DFT results

With DFT-PBEsol, we obtain for CdGa₂PbAs₄ (I-42m) a wavenumber of the lowest-lying optical phonon at the Brillouin zone centre (negative if imaginary) of 49.07 1/cm.

Calculations on NaDyF₄ (P1) with hybrid DFT (HSE06) (remark: 4f levels left out) yield a calculated direct band gap of 9.76 eV.

With DFT (r2SCAN), we obtain for CaLaGa2 (Amm2) a N(EF) of 0.69 per eV per atom.

Calculations on a (10-11)-oriented Ba₃Y₂WO₉ surface (P-3m1) (outermost layer Y, subsurface 2 O, from the bulk band edges) with hybrid DFT (HSE06) yield an E_vac − E_CBM of 0.59 eV.

Calculations on the point defect Ge_{Ga} in GaF₃ (gallium fluoride) (R-3c) with r2SCAN with HSE06 band edges yield a zero-phonon line energy E_ZPL for capture of a hole by the defect with charge -1 of 6.27 eV, a reorganization energy for hole capture by the q = -1 defect of 2.02 eV, an average phonon energy for hole capture in charge state -1 of 55 meV, a lower bound on the HR factor for hole capture at charge -1 of 36.6, a classical hole capture barrier (q = -1) of 2.24 eV and a photoluminescence peak energy for radiative recombination of a valence-band hole with the defect in charge state -1 of 4.25 eV.

With r2SCAN+D4, we obtain for Li₃Zr₂Ir₄Te₁₂ (P-3m1) an E_exf of 50.0 meV/Å² and a non-dispersion part of the exfoliation energy of 30.7 meV/Å².

With r2SCAN+D4, we obtain for a (0001)-oriented La₂RhBr₂ surface (P-3m1) a surface formation energy of 0.08 J/m².

Calculations on CrH₂ (chromium dihydride) (I4/mmm) with DFT (r2SCAN) yield a phonon cut-off frequency ν_max of 1284 1/cm, a phonon band centre of 758 1/cm, a Debye temperature from the mean lattice vibrational frequency of 1454 K, a max. phononic bandgap width of 288 1/cm, a vibrational zero-point energy of 140.9 meV atom⁻¹ and a specific heat cv at 298 K of 0.594 J/g·K.

With DFT (r2SCAN), we obtain for CaFe₂AsN (Cmcm) a Bader partial charge averaged over Ca sites of 1.45 e, a Bader partial charge averaged over Fe sites of 0.61 e, a Bader partial charge averaged over As sites of -1.11 e and a Bader partial charge averaged over N sites of -1.56 e.

Calculations on a (01-12)-oriented LaCr₆S₈ surface (R-3) (outermost layer half a layer of S, subsurface Cr) with DFT (r2SCAN) yield a surface formation energy of 0.61 J/m².

With DFT (r2SCAN), we obtain for ScPd₆In₈ (R-3) a formation energy per atom of -0.61 eV per atom.

With r2SCAN+rVV10, we obtain for CaAg₂GeSe₄ (I222) an elastic tensor component C44 of 8.0 GPa, an elastic tensor component C55 of 12.2 GPa and an elastic tensor component C66 of 9.8 GPa.

Calculations on a Si_{Al}-N_{O} pair in corundum (alumina) with hybrid DFT (HSE06) (remark: N_O–Si_Al(+4) may not be converged; N_O(+4) may not be converged) yield a pairing energy (Fermi level at the valence band maximum, energy released on pairing) of -1.21 eV.

Calculations on Sr2TaN3 (C2/c) with DFT (r2SCAN) yield an optical permittivity ε_opt of 5.30, an ionic dielectric constant ε_ion of 8.83, an optical refractive index of 2.30, a birefringence Δn of 0.064, a below-gap reflectance of 0.155 and an optical polarizability of 15.0 Å³ per formula unit.

Calculations on Sm₃FeAlS₇ (P6₃) with DFT (r2SCAN) yield a formation energy per atom of -1.87 eV per atom.

With DFT (r2SCAN), we obtain for YRuGa₄ (P2₁/m) a Vzz(Y) of -3.52 ×10²¹ V/m², an EFG asymmetry parameter η at the Y site of 0.19, a Vzz(Ru) of 4.54 ×10²¹ V/m², an EFG asymmetry parameter η at the Ru site of 0.98, a Ru quadrupolar coupling magnitude of 50.5 MHz and a highest NQR transition frequency for Ru of 13.4 MHz.

Calculations on holes in the valence band of wurtzite gallium phosphide with r2SCAN + SOC yield a S (300 K, doping 1e+18 cm⁻³) of 470 μV K⁻¹, a S (300 K, doping 1e+19 cm⁻³) of 281 μV K⁻¹, a S (300 K, doping 1e+20 cm⁻³) of 121 μV K⁻¹ and a S (300 K, doping 1e+21 cm⁻³) of 38 μV K⁻¹.

With DFT (r2SCAN), we obtain for Mg₂NbPd₃ (P4/mmm) a volume of 15.7 Å³/atom.

Calculations on Mo₂FePt (Pmmm) with r2SCAN + SOC yield an orbital moment of Fe for c-axis magnetisation of 0.077 μ_B.

With r2SCAN with HSE06's shift, we obtain for amorphous In69Zn18Hf13 oxide (remark: a learned potential made the glass) a refractive index at 633 nm of 2.109.

With r2SCAN+rVV10, we obtain for CsAgIn2Te4 (C2/c) a mass density of 5.33 g/cm3, a decomposition energy ΔEd (compound minus competing phases) of -1 meV atom⁻¹ and an energy of cohesion of 3.03 eV per atom.

With DFT (r2SCAN), we obtain for NpB₂ (neptunium diboride) (P6/mmm) an elastic tensor component C11 of 344 GPa, an elastic tensor component C12 of 6.8 GPa, an elastic tensor component C13 of 91.9 GPa, an elastic tensor component C33 of 392 GPa and an elastic tensor component C44 of 192 GPa.

Calculations on the (0001) surface of Pt2Au (P-3m1) (20.9 Å film) with rVV10+SOC yield a surface formation energy of 1.67 J/m².

Calculations on La₆AuTe₂ (P-62m) with r2SCAN+rVV10 yield an unscreened plasma frequency of 2.09 eV, a Fermi-surface rms average of vF of 2.56 ×10⁵ m/s, a product of resistivity and mean free path of 31.7 ×10⁻¹⁶ Ω m², a minimum plasma frequency of 1.66 eV, a largest principal plasma frequency of 2.76 eV and a resistivity × MFP along the best axis of 19.2 ×10⁻¹⁶ Ω m².